RbSr2IO6 (space group R-3) / r2SCAN / principal EFG component Vzz at the Rb site 4.59 ×10²¹ V/m² / asymmetry parameter of the electric field gradient at Rb 0.00 / absolute value of the nuclear quadrupole coupling constant of rubidium 14.8 MHz / highest ν_NQR(Rb) 7.41 MHz / principal EFG component Vzz at the Sr site 5.85 ×10²¹ V/m² / asymmetry parameter of the electric field gradient at Sr 0.00
MgNb2O6 (space group Pbcn), interstitial Nb / DD-RSH-CAM / (5+/4+) thermodynamic transition level above the valence band edge 3.41 eV / (5+/4+) thermodynamic transition level below the conduction band edge 3.12 eV / (3+/2+) thermodynamic transition level above the valence band edge 3.95 eV / (3+/2+) thermodynamic transition level below the conduction band edge 2.58 eV
VOH3 (space group Aem2) / HSE06+D3(BJ) / magnetic moment 0.4 μB/atom
Hg2MoWO8 (space group C2) / PBEsol / calculated band-gap energy 2.1 eV
Li2NiCo(PO4)2 (space group P2_1/m) / r2SCAN+U / energy above the ground-state hull 0.0 meV/atom / mass density 3.82 g/cm^3
LaAgMg2F8 (space group I4/mmm), (213) surface / r2SCAN / surface energy per unit area 0.2 J/m^2
CmSi62P (space group R3m) / r2SCAN (remark: the magnetic order is undecided) / maximum local moment m_max 6.67 μ_B / magnetization 0.06 T / magnetic energy difference ΔE = E_other − EFM (lowest-energy other order) -1 meV per magnetic atom
ScNi4Pt (space group F-43m) / r2SCAN / Fermi-level density of states g(EF) in the presence of SOC 0.97 per eV per atom / atomisation energy per atom including spin-orbit effects 5.00 eV per atom
ZrGeSb (space group P4/nmm) / HSE06 with spin-orbit coupling / calculated band-gap energy 0.0 eV
Na3TaS4 (space group P-43m) / PBEsol / mass density 1.931 g/cm^3 / average nearest-neighbor distance ⟨dNN⟩ 2.482 angstrom / lattice constant a 6.877 angstrom / average Na-site bond length (4 nearest neighbors) 2.823 angstrom
Mn3Pd2Te8 (space group C2/m) / HSE06 / calculated band-gap energy 0.0 eV
ZnBeSe2 (space group I-42d), native selenium interstitial / r2SCAN with HSE06 band edges / number of unpaired spins in charge state +2 0.00 / number of unpaired spins in charge state +1 1 / number of unpaired spins in charge state 0 0.00 / number of unpaired spins in charge state -2 0.00
ZrGa2Al (space group I-4m2) / r2SCAN / stiffness matrix element C11 198 GPa / stiffness matrix element C12 105 GPa / stiffness matrix element C13 45.1 GPa / stiffness matrix element C33 212 GPa / stiffness matrix element C44 89.3 GPa / stiffness matrix element C66 133 GPa
RhCu4Zn5 (space group P4/mmm), (101) facet, 8.7 Å slab / PET-MAD-S 1.6 (machine-learned potential) / surface energy per unit area 1.7 J/m^2
Fe3NiB2 (space group Fmm2) / r2SCAN / volume scaling exponent of the magnetic moment 0.71 / B 245 GPa
BiCuW2O8 (space group P-1), interstitial O / r2SCAN with HSE06 band edges (remark: further charges may be stable) / number of unpaired spins in charge state -1 1 / number of unpaired spins in charge state -2 0.00